Interstitial Sn (Sn<sub>i</sub>) diffusion in InP in F-43m (zinc-blende, +2 charge state) was studied in r²SCAN, where its E<sub>mig</sub> for 3D diffusion equals 0.94 eV.
Vacancy-mediated Be diffusion on the Zn sublattice in ZnO (wurtzite, -2 charge state) was studied in RPA+ on HSE06's orbitals (remark: this method missed its lab check), where its barrier to long-range migration in 3D equals 1.71 eV.
Within HSE06, Ta migration by the interstitial mechanism in ZnTe in F-43m (zinc-blende, charge +1, unpaired electrons: 2) (remark: The search reached its limit of time before it had tried every likely hop, so a lower path is likelier than usual) is found to have an E<sub>mig</sub> for 3D diffusion of 1.35 eV.
Interstitial Sb (Sb<sub>i</sub>) diffusion in ZrO<sub>2</sub> (monoclinic, -1 charge state) was studied in RPA+ on r2SCAN's orbitals (remark: this method missed its lab check), where its hopping barrier within the (1 0 0) plane equals 1.74 eV.
Within RPA+ on r2SCAN's orbitals, interstitial Ti (Ti<sub>i</sub>) diffusion in MgO (rock-salt, +4 charge state) (remark: In r2SCAN another form that isn't compact lies up to 0.3 eV below the one that the barrier counts from; this method missed its lab check) is found to have a barrier to long-range migration in 3D of 2.52 eV.
Within HSE06, interstitial Zn (Zn<sub>i</sub>) diffusion in SiC in F-43m (3C, +2 charge state) is found to have an E<sub>mig</sub> for 3D diffusion of 1.91 eV.
Vacancy-mediated vanadium diffusion on the Co sublattice in Co in P6<sub>3</sub>/mmc (hcp) was studied in r²SCAN (remark: In r2SCAN this host's supercell distorts by itself, as its close-packed layers shift by about 0.02 Å into pairs, which gains about 0.3 eV), where its E<sub>mig</sub> for 3D diffusion equals 0.85 eV, its highest saddle-point energy for solute jumps equals 0.31 eV and its Q<sub>d</sub> equals 2.66 eV. Measurements on Co (phase not stated) find an activation energy of diffusion of 222.1 kJ/mol (for V, 1373 to 1573 K, chemical diffusion, 0-17 at% V).
Ni vacancy migration in Ni<sub>2</sub>SiO<sub>4</sub> in Fd-3m (ion charge: 2, path: the easiest) was studied in HSE06 on a learned potential's paths, where its migration energy barrier equals 1.02 eV.
Within RPA+ on HSE06's orbitals, interstitial Br (Br<sub>i</sub>) diffusion in Si (diamond-cubic, +1 charge state) (remark: The program warned of excitonic_instability at the lowest form or on the highest hop, so an electronic state may not be the lowest; At the highest saddle the closed shell isn't the lowest electronic state; If the spin changes on the way, to 2 unpaired electrons, the barrier in r2SCAN in the smaller cell could be as low as 1.60 eV; HSE06's gap at that k-point is only 0.20 eV in one structure, and the RPA is unsure at small gaps; The program warned of excitonic_instability; not checked against measurements) is found to have a barrier to long-range migration in 3D of 2.03 eV.
Interstitial N (N<sub>i</sub>) diffusion in Al<sub>2</sub>O<sub>3</sub> (θ-phase, -1 charge state) was studied in r²SCAN (remark: this method missed its lab check), where its migration energy E<sub>m</sub> parallel to [0 1 0] equals 0.91 eV.
Within r²SCAN, interstitial Pt (Pt<sub>i</sub>) diffusion in GaP in F-43m (zinc-blende, neutral) is found to have an E<sub>mig</sub> for 3D diffusion of 0.79 eV.
Within HSE06, interstitial Cu (Cu<sub>i</sub>) diffusion in Sc<sub>2</sub>O<sub>3</sub> (bixbyite, +1 charge state) (remark: this method missed its lab check) is found to have a barrier to long-range migration in 3D of 0.19 eV.
Within r²SCAN, interstitial Zn (Zn<sub>i</sub>) diffusion in Ga<sub>2</sub>O<sub>3</sub> in C2/m (β-phase, +2 charge state) is found to have an E<sub>mig</sub> along [0 1 0] of 0.55 eV, a diffusion barrier in the (2 0 -1) plane (upper limit) of 1.29 eV and an E<sub>m</sub> (3D, upper bound) of 1.44 eV.
Interstitial P (P<sub>i</sub>) diffusion in ZnSe in F-43m (zinc-blende, -1 charge state) was studied in HSE06, where its E<sub>mig</sub> for 3D diffusion equals 0.79 eV.
Interstitial Ti (Ti<sub>i</sub>) diffusion in ZrTi<sub>5</sub>Al<sub>3</sub> in P6<sub>3</sub>/mcm (path: the easiest) was studied in r2SCAN on a learned potential's paths, where its migration energy barrier equals 0.16 eV.
Interstitial H (H<sub>i</sub>) diffusion in La<sub>2</sub>O<sub>3</sub> in P-3m1 (hexagonal, -1 charge state) was studied in r²SCAN, where its barrier to migration along the (0 0 1) plane equals 1.24 eV and its E<sub>m</sub> (3D, upper bound) equals 1.90 eV.